Compound; Space group; Method; Vibrational free energy (50 K) [meV/atom]; Vibrational free energy (100 K) [meV/atom]; Vibrational free energy (200 K) [meV/atom]; Vibrational free energy (298 K) [meV/atom]; Vibrational free energy (600 K) [meV/atom]; Vibrational free energy (1000 K) [meV/atom]
Rb2Cd(SeO3)2; No. 166; r2SCAN; 53; 49; 32; 6; -111; -323
La3TiSb5; P63/mcm; r²SCAN+rVV10; 21; 15; -12; -50; -210; -483
Sc6ReO12; No. 148; r2SCAN; 69; 68; 61; 46; -33; -194
C10H18MnN2O8; No. 14; r²SCAN+rVV10; 208; 207; 200; 189; 135; 27
InSiS3; No. 12; r²SCAN+rVV10; 45; 42; 26; 2; -114; -325
langasite-type Ba3Ga3TaSi2O14; -; r2SCAN; 71; 69; 59; 41; -49; -222
GeS; No. 156; r²SCAN+rVV10; 34; 30; 10; -20; -155; -391
Sn3Te4; No. 166; r²SCAN+rVV10; 15; 6; -27; -72; -254; -555
TeOF2; No. 4; r²SCAN+rVV10; 55; 52; 38; 15; -92; -290
TmHg; No. 221; r2SCAN; 11; 0.0; -39; -89; -288; -612
Ba2TaO4; No. 139; r2SCAN; 48; 45; 31; 8; -102; -306
Nb2CAs MAX phase; -; r2SCAN; 53; 51; 40; 21; -78; -267
CaMnOS; No. 36; r2SCAN; 46; 44; 30; 8; -101; -304
HgC4N2H4Cl2; No. 74; r²SCAN+rVV10; 168; 165; 153; 137; 63; -77
Zr4GaC2; No. 63; r2SCAN; 50; 48; 36; 16; -88; -282
Rb2Gd4Cu4S9; No. 12; r2SCAN; 30; 25; 4; -27; -167; -412